Au3HoN20O56 (110) surface (No. 2) | r2SCAN+rVV10 | surface energy per unit area 0.24 J/m²
Co2Ni2S7Se (No. 1) | DFT-r2SCAN | volumetric mass density 4.94 g/cm^3 | E_hull (compound itself excluded from the hull) 22 meV atom⁻¹ | crystal binding energy relative to isolated atoms 3.91 eV/atom | total density of states (TDOS) at EF 0.19 per eV per atom
amorphous Hf oxynitride with 48% N | DFT-r2SCAN (remark: a learned potential made the glass) | static dielectric constant 25.3
CdO3Zn2 (101) surface (No. 9) | DFT-r2SCAN | surface energy per unit area 1.03 J/m²
PtTeS/PtSSe vdW heterojunction | r2SCAN+rVV10 with HSE06 band edges | conduction band discontinuity ΔEc (positive if higher in the top layer) -1.14 eV
Ca2F6Sr (No. 139), p-type carriers | r2SCAN+SOC | S at carrier concentration 1e+18 cm⁻³ and T = 300 K 764 μV/K | S at carrier concentration 1e+19 cm⁻³ and T = 300 K 566 μV/K | S at carrier concentration 1e+20 cm⁻³ and T = 300 K 370 μV/K | S at carrier concentration 1e+21 cm⁻³ and T = 300 K 191 μV/K
NaBrO2·3H2O (No. 2) | r2SCAN+rVV10 | electron DOS mass mde 3.9 m_e | Nc at room temperature 1.9e+20 per cm³ | CB1–CB2 separation 0.09 eV | mh 5.5 m_e | m*_DOS,h 5.2 m_e | effective density of states at the valence band edge at room temperature 3e+20 per cm³
P (No. 10) | HISS | calculated band gap 0.76 eV [observed: P (black phosphorus, Cmce): band gap = 0.3 eV (bulk)]
Sc2Se3 (No. 62) | DFT-HSE06 | calculated minimum direct energy gap 0.920 eV [observed: Sc2Se3 (Fddd): band gap = 2.13 eV]
PdCu2Al3 (P4/mmm), +0.8% biaxial strain in the (001) plane | r2SCAN-L | electronic DOS in a window of about ±0.2 eV centered on the Fermi energy 0.255 states/eV per atom | total energy per atom referenced to zero strain 0.551 meV atom⁻¹ | average in-plane stress (tensile positive) 1.162 GPa
La2O6SnSr (No. 148) | WC (remark: without LO-TO splitting) | ω_max(Γ) 605 cm⁻¹
ThPtSn (F-43m), (111) surface, ending in Sn over Pt, from the bulk band edges | DFT-HSE06 | surface electron affinity 3.69 eV